Computed values

Formula & Symmetry & Method & Result & measured \\
\hline
MgTiI4 & P2/m & r2SCAN+U+rVV10 & Néel temperature 2.6 K; mean-field critical temperature 6.4 K; θ$_{CW}$ -14 K; spin wave (SW) bandwidth W$_{SW}$ 2.4 meV & - \\
tetragonal CrF$_{3}$ & P4/mbm & r2SCAN+U & Néel temperature 103 K; mean-field critical temperature 149 K; θ$_{CW}$ -150 K; spin wave (SW) bandwidth W$_{SW}$ 26 meV; speed of the fastest magnons 11 km s⁻¹; slowest magnon speed 7.3 km s⁻¹ & CrF3 (R-3c): Curie-Weiss temperature = -124 K; CrF3 (VF3 type, R-3c): Néel temperature = 69.8 K (canted antiferromagnet) \\
triclinic Cl$_{8}$H$_{2}$RuTl & P$\bar{1}$ & r2SCAN+rVV10 & Néel temperature 17 K; mean-field critical temperature 24 K; θ$_{CW}$ -23 K; spin wave (SW) bandwidth W$_{SW}$ 13 meV; speed of the fastest magnons 7.9 km s⁻¹; slowest magnon speed 5.5 km s⁻¹ & - \\
ZnInCrSe4 & Imma & DFT (r2SCAN) & Néel temperature 61 K; mean-field critical temperature 117 K; θ$_{CW}$ 42 K; spin wave (SW) bandwidth W$_{SW}$ 40 meV; speed of the fastest magnons 5.4 km s⁻¹; slowest magnon speed 2.2 km s⁻¹ & - \\